{"formula": "InRh7", "sg": "No. 225", "xc": "DFT-r2SCAN", "Bader volume averaged over Rh sites [Å^3]": 14.6, "Bader volume averaged over In sites [Å^3]": 12.6}
{"formula": "SnGa", "sg": "No. 221", "xc": "DFT-r2SCAN", "Bader volume averaged over Ga sites [Å^3]": 20.2, "Bader volume averaged over Sn sites [Å^3]": 25.5}
{"formula": "ThCe2Na3S6", "sg": "No. 12", "xc": "DFT-r2SCAN", "Bader volume averaged over Na sites [Å^3]": 9.6, "Bader volume averaged over Ce sites [Å^3]": 21.1, "Bader volume averaged over Th sites [Å^3]": 21.4, "Bader volume averaged over S sites [Å^3]": 33.9}
{"formula": "Ag2KPS4", "sg": "No. 121", "xc": "DFT-r2SCAN", "Bader volume averaged over K sites [Å^3]": 20.1, "Bader volume averaged over Ag sites [Å^3]": 22.3, "Bader volume averaged over P sites [Å^3]": 10.4, "Bader volume averaged over S sites [Å^3]": 26.6}
{"formula": "NiMg", "sg": "No. 194", "xc": "DFT-r2SCAN", "Bader volume averaged over Mg sites [Å^3]": 6.0, "Bader volume averaged over Ni sites [Å^3]": 22.5}
{"formula": "Pt4Sc3Y2", "sg": "No. 14", "xc": "DFT-r2SCAN", "Bader volume averaged over Y sites [Å^3]": 15.5, "Bader volume averaged over Sc sites [Å^3]": 10.9, "Bader volume averaged over Pt sites [Å^3]": 30.5}
{"formula": "Zn12AgPd3", "sg": "No. 123", "xc": "DFT-r2SCAN", "Bader volume averaged over Pd sites [Å^3]": 17.6, "Bader volume averaged over Ag sites [Å^3]": 17.6, "Bader volume averaged over Zn sites [Å^3]": 12.9}
{"formula": "NaLiMgSe2", "sg": "P3m1", "xc": "DFT-r2SCAN", "Bader volume averaged over Na sites [Å^3]": 9.9, "Bader volume averaged over Li sites [Å^3]": 3.7, "Bader volume averaged over Mg sites [Å^3]": 6.7, "Bader volume averaged over Se sites [Å^3]": 45.6}
{"formula": "SnZnSr2O5", "sg": "No. 36", "xc": "DFT-r2SCAN", "Bader volume averaged over Sr sites [Å^3]": 16.0, "Bader volume averaged over Zn sites [Å^3]": 10.5, "Bader volume averaged over Sn sites [Å^3]": 10.6, "Bader volume averaged over O sites [Å^3]": 14.1}
{"formula": "AuCaGe2", "sg": "No. 63", "xc": "DFT-r2SCAN", "Bader volume averaged over Ca sites [Å^3]": 14.6, "Bader volume averaged over Au sites [Å^3]": 26.1, "Bader volume averaged over Ge sites [Å^3]": 22.5}
{"formula": "La3Rh2In4", "sg": "P-6", "xc": "DFT-r2SCAN", "Bader volume averaged over La sites [Å^3]": 23.2, "Bader volume averaged over Rh sites [Å^3]": 24.6, "Bader volume averaged over In sites [Å^3]": 26.4}
{"formula": "Cu3Zn3(AsO4)4", "sg": "P21/c", "xc": "r2SCAN+U", "Bader volume averaged over Cu sites [Å^3]": 10.1, "Bader volume averaged over Zn sites [Å^3]": 9.5, "Bader volume averaged over As sites [Å^3]": 7.7, "Bader volume averaged over O sites [Å^3]": 13.9}
{"formula": "Cu3PtNi2", "sg": "No. 166", "xc": "DFT-r2SCAN", "Bader volume averaged over Ni sites [Å^3]": 11.1, "Bader volume averaged over Pt sites [Å^3]": 17.1, "Bader volume averaged over Cu sites [Å^3]": 10.7}
{"formula": "CaNi4Sn2", "sg": "I4/mcm", "xc": "DFT-r2SCAN", "Bader volume averaged over Ca sites [Å^3]": 13.9, "Bader volume averaged over Ni sites [Å^3]": 14.4, "Bader volume averaged over Sn sites [Å^3]": 21.1}
{"formula": "SnZrBa2O6", "sg": "No. 225", "xc": "DFT-r2SCAN", "Bader volume averaged over Ba sites [Å^3]": 22.1, "Bader volume averaged over Zr sites [Å^3]": 9.8, "Bader volume averaged over Sn sites [Å^3]": 9.6, "Bader volume averaged over O sites [Å^3]": 13.5}
{"formula": "SrGaO4B", "sg": "No. 55", "xc": "DFT-r2SCAN", "Bader volume averaged over Sr sites [Å^3]": 17.9, "Bader volume averaged over Ga sites [Å^3]": 9.0, "Bader volume averaged over B sites [Å^3]": 1.7, "Bader volume averaged over O sites [Å^3]": 18.1}
{"formula": "SnMn2BiO6", "sg": "No. 1", "xc": "r2SCAN+U", "Bader volume averaged over Bi sites [Å^3]": 17.5, "Bader volume averaged over Mn sites [Å^3]": 9.3, "Bader volume averaged over Sn sites [Å^3]": 10.5, "Bader volume averaged over O sites [Å^3]": 13.3}
{"formula": "Zn4PtRhSi2", "sg": "No. 187", "xc": "DFT-r2SCAN", "Bader volume averaged over Rh sites [Å^3]": 18.7, "Bader volume averaged over Pt sites [Å^3]": 22.6, "Bader volume averaged over Zn sites [Å^3]": 12.5, "Bader volume averaged over Si sites [Å^3]": 13.2}
{"formula": "C10H6Br2O2", "sg": "No. 14", "xc": "r2SCAN+rVV10", "Bader volume averaged over C sites [Å^3]": 10.0, "Bader volume averaged over H sites [Å^3]": 6.2, "Bader volume averaged over O sites [Å^3]": 15.4, "Bader volume averaged over Br sites [Å^3]": 34.1}
{"formula": "Rh2CrS4", "sg": "No. 91", "xc": "DFT-r2SCAN", "Bader volume averaged over Cr sites [Å^3]": 9.5, "Bader volume averaged over Rh sites [Å^3]": 16.3, "Bader volume averaged over S sites [Å^3]": 19.4}
{"formula": "YbSbI6", "sg": "No. 5", "xc": "r2SCAN+rVV10", "Bader volume averaged over Yb sites [Å^3]": 16.2, "Bader volume averaged over Sb sites [Å^3]": 22.4, "Bader volume averaged over I sites [Å^3]": 48.2}
{"formula": "C4H14Cl2N2OV", "sg": "No. 15", "xc": "r2SCAN+rVV10", "Bader volume averaged over N sites [Å^3]": 10.0, "Bader volume averaged over H sites [Å^3]": 6.3, "Bader volume averaged over V sites [Å^3]": 8.8, "Bader volume averaged over C sites [Å^3]": 9.3, "Bader volume averaged over O sites [Å^3]": 16.2, "Bader volume averaged over Cl sites [Å^3]": 30.9}
{"formula": "CuPb2Br5", "sg": "No. 15", "xc": "r2SCAN+rVV10", "Bader volume averaged over Pb sites [Å^3]": 26.3, "Bader volume averaged over Cu sites [Å^3]": 16.0, "Bader volume averaged over Br sites [Å^3]": 39.7}
{"formula": "C2P4O4S4F4", "sg": "P2/c", "xc": "r2SCAN+rVV10", "Bader volume averaged over C sites [Å^3]": 6.9, "Bader volume averaged over P sites [Å^3]": 5.9, "Bader volume averaged over O sites [Å^3]": 14.8, "Bader volume averaged over S sites [Å^3]": 37.8, "Bader volume averaged over F sites [Å^3]": 16.0}
{"formula": "InCuIrMg", "sg": "No. 216", "xc": "DFT-r2SCAN", "Bader volume averaged over Mg sites [Å^3]": 5.3, "Bader volume averaged over Ir sites [Å^3]": 26.2, "Bader volume averaged over Cu sites [Å^3]": 15.2, "Bader volume averaged over In sites [Å^3]": 16.4}
{"formula": "Pd2Cr2C", "sg": "No. 166", "xc": "DFT-r2SCAN", "Bader volume averaged over Cr sites [Å^3]": 9.2, "Bader volume averaged over Pd sites [Å^3]": 16.7, "Bader volume averaged over C sites [Å^3]": 9.5}
{"formula": "NbBi2", "sg": "C2/m", "xc": "r2SCAN+rVV10", "Bader volume averaged over Nb sites [Å^3]": 17.4, "Bader volume averaged over Bi sites [Å^3]": 28.9}
{"formula": "HgAg2Cs3F9", "sg": "No. 164", "xc": "DFT-r2SCAN", "Bader volume averaged over Cs sites [Å^3]": 31.7, "Bader volume averaged over Ag sites [Å^3]": 14.6, "Bader volume averaged over Hg sites [Å^3]": 17.1, "Bader volume averaged over F sites [Å^3]": 14.2}
{"formula": "Y7C3OI6", "sg": "No. 51", "xc": "r2SCAN+rVV10", "Bader volume averaged over Y sites [Å^3]": 15.3, "Bader volume averaged over C sites [Å^3]": 22.1, "Bader volume averaged over O sites [Å^3]": 12.8, "Bader volume averaged over I sites [Å^3]": 46.2}
{"formula": "AgLiSiF6", "sg": "No. 163", "xc": "DFT-r2SCAN", "Bader volume averaged over Li sites [Å^3]": 2.9, "Bader volume averaged over Ag sites [Å^3]": 20.5, "Bader volume averaged over Si sites [Å^3]": 2.3, "Bader volume averaged over F sites [Å^3]": 14.0}
{"formula": "Pt2Ca2O7", "sg": "No. 227", "xc": "DFT-r2SCAN", "Bader volume averaged over Ca sites [Å^3]": 11.3, "Bader volume averaged over Pt sites [Å^3]": 12.1, "Bader volume averaged over O sites [Å^3]": 12.4}
{"formula": "Ni3B7O13Cl", "sg": "F-43c", "xc": "r2SCAN+U", "Bader volume averaged over Ni sites [Å^3]": 10.6, "Bader volume averaged over B sites [Å^3]": 1.1, "Bader volume averaged over O sites [Å^3]": 11.3, "Bader volume averaged over Cl sites [Å^3]": 28.4}